Computed values

r2SCAN meta-GGA predicts that Ru<sub>6</sub>SnTa<sub>5</sub> [P2/m] has a mean interband ε″ (800–2500 nm) of 27. r2SCAN meta-GGA gives V2Ru3Ir3 [Pm] a mean interband ε″ (800–2500 nm) of 56. r2SCAN meta-GGA gives CuLa<sub>2</sub>Si<sub>2</sub>Zn [P-6m2] a mean interband ε″ (800–2500 nm) of 18. r2SCAN meta-GGA gives Ga<sub>4</sub>NiRh<sub>3</sub> [Fmmm] a mean interband ε″ (800–2500 nm) of 19. r2SCAN meta-GGA gives AlAu<sub>6</sub>Ca [P4/mmm] a mean interband ε″ (800–2500 nm) of 49. r2SCAN meta-GGA predicts that ScNb6Sn6 [P6/mmm] has a mean interband ε″ (800–2500 nm) of 43. r2SCAN meta-GGA predicts that Al<sub>2</sub>Pd<sub>2</sub>Sc [C2/m] has a mean interband ε″ (800–2500 nm) of 26. r2SCAN meta-GGA gives Al<sub>3</sub>LaPt [Pnma] a mean interband ε″ (800–2500 nm) of 30. r2SCAN meta-GGA gives NiPt<sub>4</sub>Rh<sub>3</sub> [I4/mmm] a mean interband ε″ (800–2500 nm) of 72. r2SCAN meta-GGA predicts that Ca2Ni6P5 [I4/mmm] has a mean interband ε″ (800–2500 nm) of 27. r2SCAN meta-GGA predicts that Ga<sub>3</sub>Zr<sub>4</sub> [P6/mmm] has a mean interband ε″ (800–2500 nm) of 39. r2SCAN meta-GGA predicts that NbPd<sub>8</sub>Ti<sub>2</sub> [C2/m] has a mean interband ε″ (800–2500 nm) of 38. r2SCAN meta-GGA gives Au<sub>5</sub>Zn<sub>4</sub> [Immm] a mean interband ε″ (800–2500 nm) of 38.